Within r2SCAN, PdAu6Sn (Amm2) is found to have an energy above hull of 53 meV/atom, a cohesive energy of 3.56 eV/atom, a states at Fermi level of 0.35 per eV per atom, an unenhanced Sommerfeld coefficient of 6.56 mJ/(mol K²), a density of 16.46 g/cm³ and a formation energy with spin-orbit coupling of -0.070 eV/atom.
Within r2SCAN, La2NSe (R3m) is found to have an energy above hull of 65 meV/atom, a cohesive energy of 5.63 eV/atom, a states at Fermi level of 0.26 per eV per atom, an unenhanced Sommerfeld coefficient of 2.44 mJ/(mol K²) and a density of 6.60 g/cm³.
ordered Mn5Ge1.5Si1.5 (P-62m) was studied in r2SCAN, where its energy above hull equals 13 meV/atom, its cohesive energy equals 3.89 eV/atom, its states at Fermi level equals 0.37 per eV per atom, its unenhanced Sommerfeld coefficient equals 6.96 mJ/(mol K²) and its density equals 6.65 g/cm³.
Within r2SCAN, ScAl2Si2 (P-3m1) is found to have an energy above hull of 60 meV/atom, a cohesive energy of 4.43 eV/atom, a states at Fermi level of 0.34 per eV per atom, an unenhanced Sommerfeld coefficient of 4.00 mJ/(mol K²) and a density of 2.79 g/cm³.
ZrCu4 (I4/m) was studied in r2SCAN, where its energy above hull equals 72 meV/atom, its cohesive energy equals 4.35 eV/atom, its states at Fermi level equals 0.43 per eV per atom, its unenhanced Sommerfeld coefficient equals 5.00 mJ/(mol K²) and its density equals 8.44 g/cm³.
V2Mo5Cr (Pbam) was studied in r2SCAN, where its energy above hull equals 71 meV/atom, its cohesive energy equals 5.15 eV/atom, its states at Fermi level equals 0.44 per eV per atom, its unenhanced Sommerfeld coefficient equals 8.32 mJ/(mol K²) and its density equals 9.01 g/cm³.
Within r2SCAN+rVV10, CaSnSe2 (P4/mmm) is found to have an energy above hull of 24 meV/atom, a cohesive energy of 4.15 eV/atom, a states at Fermi level of 0.002 per eV per atom, an unenhanced Sommerfeld coefficient of 0.024 mJ/(mol K²), a density of 4.98 g/cm³ and a formation energy with spin-orbit coupling of -1.377 eV/atom.
Within r2SCAN, Sc2AsS (R-3m) is found to have an energy above hull of 6 meV/atom, a cohesive energy of 5.34 eV/atom, a states at Fermi level of 0.37 per eV per atom, an unenhanced Sommerfeld coefficient of 3.52 mJ/(mol K²) and a density of 4.27 g/cm³.
Within r2SCAN, Sc6GaAl3 (P21/m) is found to have an energy above hull of 47 meV/atom, a cohesive energy of 4.20 eV/atom, a states at Fermi level of 0.65 per eV per atom, an unenhanced Sommerfeld coefficient of 15.2 mJ/(mol K²) and a density of 3.45 g/cm³.
Within r2SCAN+rVV10, SrPdBi (P-6m2) is found to have an energy above hull of 24 meV/atom, a cohesive energy of 3.79 eV/atom, a states at Fermi level of 0.45 per eV per atom, an unenhanced Sommerfeld coefficient of 3.15 mJ/(mol K²), a density of 8.15 g/cm³ and a formation energy with spin-orbit coupling of -0.798 eV/atom.
Within r2SCAN+rVV10, Sr2NiCuSb2 (P-6m2) is found to have an energy above hull of 40 meV/atom, a cohesive energy of 3.86 eV/atom, a states at Fermi level of 0.48 per eV per atom, an unenhanced Sommerfeld coefficient of 6.84 mJ/(mol K²), a density of 5.91 g/cm³ and a formation energy with spin-orbit coupling of -0.769 eV/atom.
NiAu3As8 (R-3) was studied in r2SCAN, where its energy above hull equals 38 meV/atom, its cohesive energy equals 3.22 eV/atom, its states at Fermi level equals 0.42 per eV per atom, its unenhanced Sommerfeld coefficient equals 11.8 mJ/(mol K²), its density equals 9.05 g/cm³ and its formation energy with spin-orbit coupling equals -0.079 eV/atom.
Ho5Rh3 (P6_3/mcm) was studied in r2SCAN, where its energy above hull equals 35 meV/atom, its states at Fermi level equals 0.67 per eV per atom, its unenhanced Sommerfeld coefficient equals 12.56 mJ/(mol K²), its density equals 10.45 g/cm³ and its net moment without 4f moments equals 0.57 μB per formula unit.
Within r2SCAN, Sc3Sn (Pmmn) is found to have an energy above hull of 23 meV/atom, a cohesive energy of 4.32 eV/atom, a states at Fermi level of 0.43 per eV per atom, an unenhanced Sommerfeld coefficient of 4.08 mJ/(mol K²), a density of 4.62 g/cm³ and a formation energy with spin-orbit coupling of -0.486 eV/atom.
Ni2TaAl (P6_3/mmc) was studied in r2SCAN, where its energy above hull equals 0.0 meV/atom, its cohesive energy equals 5.70 eV/atom, its states at Fermi level equals 0.48 per eV per atom, its unenhanced Sommerfeld coefficient equals 4.56 mJ/(mol K²), its density equals 10.15 g/cm³ and its formation energy with spin-orbit coupling equals -0.488 eV/atom. As measured, Ni2TaAl (Heusler, Fm-3m) has a Sommerfeld coefficient of 10.008 mJ/(mol K²).
Within r2SCAN, Ba2Pt2Sn (Immm) is found to have an energy above hull of 83 meV/atom, a cohesive energy of 4.59 eV/atom, a states at Fermi level of 0.52 per eV per atom, an unenhanced Sommerfeld coefficient of 6.15 mJ/(mol K²), a density of 9.43 g/cm³ and a formation energy with spin-orbit coupling of -0.815 eV/atom.
Within r2SCAN+U, Sr2La2CuMnO8 (P4/mmm) is found to have an energy above hull of 42 meV/atom, a states at Fermi level of 0.07 per eV per atom, an unenhanced Sommerfeld coefficient of 2.4 mJ/(mol K²) and a density of 6.28 g/cm³.
Fe2Se (Cmcm) was studied in r2SCAN+rVV10, where its energy above hull equals 123 meV/atom, its cohesive energy equals 4.32 eV/atom, its states at Fermi level equals 0.47 per eV per atom, its unenhanced Sommerfeld coefficient equals 3.33 mJ/(mol K²) and its density equals 6.29 g/cm³.
Within r2SCAN, Nb2Co2Zn (P4/mbm) is found to have an energy above hull of 86 meV/atom, a cohesive energy of 4.83 eV/atom, a states at Fermi level of 0.40 per eV per atom, an unenhanced Sommerfeld coefficient of 4.75 mJ/(mol K²) and a density of 8.57 g/cm³.
YPt2Ga3 (C2/m) was studied in r2SCAN, where its energy above hull equals 38 meV/atom, its cohesive energy equals 4.91 eV/atom, its states at Fermi level equals 0.41 per eV per atom, its unenhanced Sommerfeld coefficient equals 5.76 mJ/(mol K²), its density equals 10.65 g/cm³ and its formation energy with spin-orbit coupling equals -0.893 eV/atom.
HfZr2Ni2Pt2As4 (Pm) was studied in r2SCAN, where its energy above hull equals 90 meV/atom, its cohesive energy equals 5.41 eV/atom, its states at Fermi level equals 0.26 per eV per atom, its unenhanced Sommerfeld coefficient equals 6.8 mJ/(mol K²), its density equals 10.28 g/cm³ and its formation energy with spin-orbit coupling equals -0.866 eV/atom.
Sc2HfRh5Si2 (P4/mbm) was studied in r2SCAN, where its energy above hull equals 13 meV/atom, its cohesive energy equals 6.16 eV/atom, its states at Fermi level equals 0.36 per eV per atom, its unenhanced Sommerfeld coefficient equals 8.4 mJ/(mol K²), its density equals 8.91 g/cm³ and its formation energy with spin-orbit coupling equals -1.068 eV/atom.
Mg7In2 (P-31m) was studied in r2SCAN, where its energy above hull equals 49 meV/atom, its cohesive energy equals 1.91 eV/atom, its states at Fermi level equals 0.33 per eV per atom, its unenhanced Sommerfeld coefficient equals 7.11 mJ/(mol K²) and its density equals 3.23 g/cm³.
CaLaZnSi3 (Fmmm) was studied in r2SCAN, where its energy above hull equals 4 meV/atom, its cohesive energy equals 4.21 eV/atom, its states at Fermi level equals 0.32 per eV per atom, its unenhanced Sommerfeld coefficient equals 4.56 mJ/(mol K²) and its density equals 4.27 g/cm³.
Y4GaGeN (Cmcm) was studied in r2SCAN, where its energy above hull equals 69 meV/atom, its cohesive energy equals 5.07 eV/atom, its states at Fermi level equals 0.12 per eV per atom, its unenhanced Sommerfeld coefficient equals 1.96 mJ/(mol K²) and its density equals 5.25 g/cm³.
Within r2SCAN, YPdAgSi2 (I-4m2) is found to have an energy above hull of 22 meV/atom, a cohesive energy of 4.78 eV/atom, a states at Fermi level of 0.29 per eV per atom, an unenhanced Sommerfeld coefficient of 3.45 mJ/(mol K²) and a density of 6.79 g/cm³.
Within r2SCAN, TiPd9Sb2 (P4/mmm) is found to have an energy above hull of 49 meV/atom, a cohesive energy of 4.35 eV/atom, a states at Fermi level of 0.60 per eV per atom, an unenhanced Sommerfeld coefficient of 17.0 mJ/(mol K²), a density of 10.97 g/cm³ and a formation energy with spin-orbit coupling of -0.451 eV/atom.
HfMnAu4 (C2/m) was studied in r2SCAN, where its energy above hull equals 0.0 meV/atom, its cohesive energy equals 4.35 eV/atom, its states at Fermi level equals 0.32 per eV per atom, its unenhanced Sommerfeld coefficient equals 4.44 mJ/(mol K²), its density equals 15.96 g/cm³ and its formation energy with spin-orbit coupling equals -0.490 eV/atom.
Hg2TeSe (R3m) was studied in r2SCAN+rVV10, where its energy above hull equals 28 meV/atom, its cohesive energy equals 1.85 eV/atom, its states at Fermi level equals 0.019 per eV per atom, its unenhanced Sommerfeld coefficient equals 0.16 mJ/(mol K²), its density equals 7.92 g/cm³ and its formation energy with spin-orbit coupling equals -0.195 eV/atom.
Within r2SCAN, CaNiAsN (P4/nmm) is found to have an energy above hull of 0.0 meV/atom, a cohesive energy of 4.36 eV/atom, a states at Fermi level of 0.29 per eV per atom, an unenhanced Sommerfeld coefficient of 2.72 mJ/(mol K²) and a density of 5.28 g/cm³.
RhIr2Si2 (P-3m1) was studied in r2SCAN, where its energy above hull equals 0.0 meV/atom, its cohesive energy equals 6.56 eV/atom, its states at Fermi level equals 0.20 per eV per atom, its unenhanced Sommerfeld coefficient equals 2.30 mJ/(mol K²), its density equals 12.91 g/cm³ and its formation energy with spin-orbit coupling equals -0.731 eV/atom.
CaAg2In (P63/mmc) was studied in r2SCAN, where its energy above hull equals 17 meV/atom, its cohesive energy equals 2.88 eV/atom, its states at Fermi level equals 0.39 per eV per atom, its unenhanced Sommerfeld coefficient equals 3.68 mJ/(mol K²) and its density equals 6.78 g/cm³.